Computed values

r2SCAN+rVV10 gives RhBr3 (C2/m) a magnetic moment of 0.00 μB/formula unit.
r2SCAN meta-GGA gives intermetallic CoNiCu₂ (P3m1) (remark: another spin order may be lower) a magnetic moment of 2.51 μB/formula unit.
DFT (PBE) gives intermetallic Zr₆Fe₇In₁₆ (I4/mmm) (remark: another spin order may be lower) a magnetic moment of 2.64 μB/formula unit.
r2SCAN meta-GGA predicts that zinc aluminum oxide (ZnAl₃O₅) (P6₃22) has a magnetic moment of 0.00 μB/formula unit.
r2SCAN+SOC gives CoRh (Pnma) (remark: another spin order may be lower) a magnetic moment of 2.92 μB/formula unit.
r2SCAN+D4 predicts that CNS₂F₅ (P1̄) has a magnetic moment of 0.00 μB/formula unit.
r2SCAN meta-GGA gives vanadium tungsten manganese boride (VW₂Mn₅B₂) (P4/mbm) a magnetic moment of 2.87 μB/formula unit.
r2SCAN+rVV10 gives CsAsSeS₅ (P1) a magnetic moment of 0.00 μB/formula unit.
r2SCAN+U predicts that V3Tc2F15 (P-1) has a magnetic moment of 2.0 μB/formula unit.
r2SCAN meta-GGA predicts that AlSnF7 (Imma) has a magnetic moment of 0.00 μB/formula unit.
r2SCAN+rVV10 predicts that barium arsenide (BaAs₂) (Pc) has a magnetic moment of 0.00 μB/formula unit.
r2SCAN meta-GGA predicts that γ-Ge3N4 (Fd-3m) has a magnetic moment of 0.00 μB/formula unit.
r2SCAN meta-GGA predicts that monoclinic gadolinium sesquioxide has a magnetic moment of 0.00 μB/formula unit.
PBEsol+SOC gives intermetallic Np₂Rh₂Zn (P4/mbm) (remark: another spin order may be lower) a magnetic moment of 5.80 μB/formula unit.
HSE03 gives intermetallic MnAlIn (Imma) (remark: not the ground state) a magnetic moment of 3.48 μB/formula unit.
r2SCAN+U predicts that barium cobalt oxide (Ba₂CoO₄) (Cmcm) has a magnetic moment of 0.00 μB/formula unit.
r2SCAN+U gives barium manganese titanium oxide (Ba₂MnTiO₆) (R3m) a magnetic moment of 0.00 μB/formula unit.
r2SCAN meta-GGA predicts that sodium cerium double molybdate (I4̄) has a magnetic moment of 1.00 μB/formula unit.
r2SCAN+rVV10 gives CsTaN2Br6 (I-4m2) a magnetic moment of 0.00 μB/formula unit.
DFT (PBEsol) gives MnCu5Al (P4/mmm) (remark: not the ground state) a magnetic moment of 0.00 μB/formula unit.
r2SCAN meta-GGA gives intermetallic LuY₂FeCo₈ (R3m) (remark: another spin order may be lower) a magnetic moment of 13.25 μB/formula unit.
r2SCAN+U gives lead manganese titanium oxide (Pb₂MnTiO₆) (I4mm) a magnetic moment of 0.00 μB/formula unit.
r2SCAN meta-GGA gives LuSc₃(BO₃)₄ (R32) a magnetic moment of 0.00 μB/formula unit.
r2SCAN meta-GGA gives zinc-blende silver monoiodide a magnetic moment of 0.00 μB/formula unit.